[GGA-PBEsol] InAl3BP5 (Cm): volume of the unit cell (Z = 2) = 392.7 Å³
[PET-OMAD-S (machine-learned potential)] monoclinic Al₂GaIn₃AsP₅ (Cm): volume of the unit cell = 555.6 Å³, number of atoms in the cell = 24, volume per atom = 23.15 Å³
[GGA-PBEsol] rhombohedral MgIr₂Sc₄ (R-3m): volume of the unit cell (hexagonal axes, Z = 3) = 404.7 Å³
[r²SCAN] GeIr2O6 (P21/c): volume of the unit cell (72 atoms) = 734.4 Å³
[GGA-PBEsol] orthorhombic CrSr₂O₄ (Fmmm) (remark: not the ground state; doubtful: it relaxed to a cell whose proportions differ from the given one's by over 8%): volume of the unit cell = 354.1 Å³, number of formula units Z = 4
[r2SCAN+rVV10] orthorhombic Cd₃PdRb (Imma): volume of the unit cell = 563.6 Å³, number of atoms in the cell = 20, volume per atom = 28.18 Å³
[r2SCAN+U] rhombohedral Cr₃PbNa₃O₈ (R-3m): volume of the unit cell (hexagonal axes) = 525.6 Å³, number of formula units Z = 3
[r2SCAN+rVV10] Fe2HfSe4 (C2/m): volume of the unit cell (14 atoms) = 319.8 Å³
[Stillinger-Weber (force field)] trigonal Hg₆SeTe₅ (P3m1): volume of the unit cell = 392.7 Å³, number of atoms in the cell = 12
[GGA-PBEsol] orthorhombic Al₃RuNi (Cmcm): volume of the unit cell = 261.5 Å³, number of formula units Z = 4
[r²SCAN] orthorhombic Mg₃GeS₂Se₂ (Cmmm): volume of the unit cell = 314.9 Å³, number of formula units Z = 2
[SevenNet-l3i5 (machine-learned potential)] orthorhombic TaSbO₅ (Amm2): volume of the unit cell = 198.0 Å³, number of formula units Z = 2